| Crystal | Symmetry | Method | Result |
|---|---|---|---|
| Y4P3Bi | Pm-3m | SOGGA11 | unit cell volume 204.3 Å³; number of formula units Z 1; volume per atom 25.54 Å³ |
| CsCl-type YMg | - | PBE | unit cell volume 54.93 Å³; number of atoms in the cell 2 |
| intermetallic TaNiGa₂ | I4/mmm, No. 139 | PBE | unit cell volume 120.5 Å³; number of atoms in the cell 8 |
| manganese rhodium oxide MnRhO₄ | P4̄2₁m, No. 113 | r2SCAN+U | unit cell volume (Z = 2) 117.8 Å³ |